First-principles data

When BaPb3O4 [I4mm] is calculated with r²SCAN, the unit cell volume is 342.1 Å³ and the number of formula units Z is 2.
We ran HSE06 on In1 Lu1 O3 [R-3, no. 148] and found that its unit-cell volume (hexagonal axes, 30 atoms) is 396.3 Å³.